| crystal | symmetry | method | remark | result |
|---|---|---|---|---|
| ScAgAl | P63/mmc | r²SCAN | - | stiffness coefficient c11 190 GPa; stiffness coefficient c12 64.4 GPa; stiffness coefficient c13 55.2 GPa; stiffness coefficient c33 111 GPa; stiffness coefficient c44 49.6 GPa |
| CdZnSi2P4 | I-4 | r²SCAN | - | stiffness coefficient c11 136 GPa; stiffness coefficient c12 60.3 GPa; stiffness coefficient c13 67.6 GPa; stiffness coefficient c33 128 GPa; stiffness coefficient c44 65.9 GPa; stiffness coefficient c66 63.1 GPa |
| AgGaPt2 | #123 | r²SCAN | - | stiffness coefficient c11 285 GPa; stiffness coefficient c12 113 GPa; stiffness coefficient c13 143 GPa; stiffness coefficient c33 227 GPa; stiffness coefficient c44 60.5 GPa; stiffness coefficient c66 41.5 GPa |
| Nb3WB4 | Pm | r²SCAN | - | stiffness coefficient c11 546 GPa; stiffness coefficient c12 153 GPa; stiffness coefficient c13 165 GPa; stiffness coefficient c22 563 GPa; stiffness coefficient c23 179 GPa; stiffness coefficient c33 541 GPa |
| Ca4TbO(BO3)3 | Cm | r²SCAN | - | stiffness coefficient c46 4.6 GPa |
| Al3Ti8 | #12 | r²SCAN | - | stiffness coefficient c46 -3.0 GPa |
| Ba2Cu2F12V | #2 | r2SCAN+U | - | stiffness coefficient c11 82.9 GPa; stiffness coefficient c12 45.6 GPa; stiffness coefficient c13 48.1 GPa; stiffness coefficient c22 83.0 GPa; stiffness coefficient c23 41.3 GPa; stiffness coefficient c33 82.8 GPa |
| C3Cl3N3 | #15 | r2SCAN+rVV10 | - | stiffness coefficient c46 0.0 GPa |
| GaMoO6Rh | #102 | r²SCAN | - | stiffness coefficient c11 287 GPa; stiffness coefficient c12 230 GPa; stiffness coefficient c13 170 GPa; stiffness coefficient c33 343 GPa; stiffness coefficient c44 94.3 GPa; stiffness coefficient c66 216 GPa |
| Hg(NO3)I | Pnma | r2SCAN+rVV10 | - | stiffness coefficient c11 26.7 GPa; stiffness coefficient c12 9.9 GPa; stiffness coefficient c13 15.7 GPa; stiffness coefficient c22 28.5 GPa; stiffness coefficient c23 10.1 GPa; stiffness coefficient c33 17.6 GPa |
| Pt9VY2 | #123 | r²SCAN | - | stiffness coefficient c11 288 GPa; stiffness coefficient c12 164 GPa; stiffness coefficient c13 160 GPa; stiffness coefficient c33 287 GPa; stiffness coefficient c44 101 GPa; stiffness coefficient c66 105 GPa |
| Rh4Sb3ScSr2 | #115 | r²SCAN | - | stiffness coefficient c11 147 GPa; stiffness coefficient c12 67.0 GPa; stiffness coefficient c13 88.7 GPa; stiffness coefficient c33 156 GPa; stiffness coefficient c44 35.6 GPa; stiffness coefficient c66 47.1 GPa |
| PbTe2 | #58 | r2SCAN+rVV10 | elastically unstable | stiffness coefficient c11 40.1 GPa; stiffness coefficient c12 35.0 GPa; stiffness coefficient c13 21.2 GPa; stiffness coefficient c22 71.4 GPa; stiffness coefficient c23 25.1 GPa; stiffness coefficient c33 33.8 GPa |
| CuMn2Pt3 | #47 | r²SCAN | - | stiffness coefficient c44 108 GPa; stiffness coefficient c55 64.0 GPa; stiffness coefficient c66 112 GPa |
| CuKS3Zr | #63 | r²SCAN | - | stiffness coefficient c11 125 GPa; stiffness coefficient c12 19.2 GPa; stiffness coefficient c13 18.0 GPa; stiffness coefficient c22 51.1 GPa; stiffness coefficient c23 16.8 GPa; stiffness coefficient c33 149 GPa |
| C22H24CuN4O4 | P-1 | r2SCAN+rVV10 | - | stiffness coefficient c11 24.6 GPa; stiffness coefficient c12 14.2 GPa; stiffness coefficient c13 9.4 GPa; stiffness coefficient c22 20.3 GPa; stiffness coefficient c23 9.7 GPa; stiffness coefficient c33 20.0 GPa |
| chalcopyrite AlCuS2 | - | r²SCAN | - | stiffness coefficient c11 119 GPa; stiffness coefficient c12 70.3 GPa; stiffness coefficient c13 74.1 GPa; stiffness coefficient c33 124 GPa; stiffness coefficient c44 52.8 GPa; stiffness coefficient c66 52.1 GPa |
| NbTa2W3 | #65 | r²SCAN | - | stiffness coefficient c44 62.0 GPa; stiffness coefficient c55 61.5 GPa; stiffness coefficient c66 93.2 GPa |
| CsICl6 | C2/c | r2SCAN+rVV10 | - | stiffness coefficient c11 27.0 GPa; stiffness coefficient c12 7.5 GPa; stiffness coefficient c13 8.8 GPa; stiffness coefficient c22 22.2 GPa; stiffness coefficient c23 8.5 GPa; stiffness coefficient c33 27.1 GPa |
| ZrTi2S | Cmcm | r²SCAN | - | stiffness coefficient c11 252 GPa; stiffness coefficient c12 81.9 GPa; stiffness coefficient c13 104 GPa; stiffness coefficient c22 278 GPa; stiffness coefficient c23 85.8 GPa; stiffness coefficient c33 235 GPa |
| AuCa2Sn2 | #12 | r²SCAN | - | stiffness coefficient c44 33.7 GPa; stiffness coefficient c55 35.7 GPa; stiffness coefficient c66 27.7 GPa; stiffness coefficient c15 4.7 GPa; stiffness coefficient c25 7.4 GPa; stiffness coefficient c35 1.8 GPa |
| ordered Hf0.5Zr1.5CSb | #156 | r²SCAN | - | stiffness coefficient c11 189 GPa; stiffness coefficient c12 127 GPa; stiffness coefficient c13 107 GPa; stiffness coefficient c33 250 GPa; stiffness coefficient c44 109 GPa; stiffness coefficient c14 0.5 GPa |
| Pd2Se | C2/c | r²SCAN | - | stiffness coefficient c44 42.8 GPa; stiffness coefficient c55 54.6 GPa; stiffness coefficient c66 17.8 GPa; stiffness coefficient c15 -28.0 GPa; stiffness coefficient c25 -22.4 GPa; stiffness coefficient c35 27.7 GPa |
| AsF7Hg | #14 | r2SCAN+rVV10 | - | stiffness coefficient c11 51.5 GPa; stiffness coefficient c12 11.9 GPa; stiffness coefficient c13 25.9 GPa; stiffness coefficient c22 18.2 GPa; stiffness coefficient c23 3.1 GPa; stiffness coefficient c33 48.1 GPa |
| AgCaInY | #216 | r²SCAN | - | stiffness coefficient c11 66.4 GPa; stiffness coefficient c12 48.0 GPa; stiffness coefficient c44 40.8 GPa |
| PdSn3Y4 | #25 | r²SCAN | - | stiffness coefficient c11 107 GPa; stiffness coefficient c12 66.7 GPa; stiffness coefficient c13 44.3 GPa; stiffness coefficient c22 106 GPa; stiffness coefficient c23 39.5 GPa; stiffness coefficient c33 138 GPa |
| AlCa3Na3Sb4 | #186 | r2SCAN+rVV10 and r2SCAN | - | stiffness coefficient c11 62.2 GPa; stiffness coefficient c12 23.4 GPa; stiffness coefficient c13 18.9 GPa; stiffness coefficient c33 56.1 GPa; stiffness coefficient c44 15.9 GPa |
| HfPd6Zn | #123 | r²SCAN | - | stiffness coefficient c11 271 GPa; stiffness coefficient c12 103 GPa; stiffness coefficient c13 162 GPa; stiffness coefficient c33 221 GPa; stiffness coefficient c44 97.8 GPa; stiffness coefficient c66 26.8 GPa |
| CuMgZn3 | #63 | r²SCAN | elastically unstable | stiffness coefficient c44 -96.8 GPa; stiffness coefficient c55 47.8 GPa; stiffness coefficient c66 50.3 GPa |
| NdP3O9·3H2O | #174 | r²SCAN | - | stiffness coefficient c11 68.3 GPa; stiffness coefficient c12 8.0 GPa; stiffness coefficient c13 41.4 GPa; stiffness coefficient c33 151 GPa; stiffness coefficient c44 12.7 GPa |
| CoNiSn2 | #10 | r²SCAN | - | stiffness coefficient c11 192 GPa; stiffness coefficient c12 53.7 GPa; stiffness coefficient c13 90.7 GPa; stiffness coefficient c22 233 GPa; stiffness coefficient c23 67.7 GPa; stiffness coefficient c33 207 GPa |
| fergusonite LuNbO4 | - | r²SCAN | - | stiffness coefficient c46 -1.9 GPa |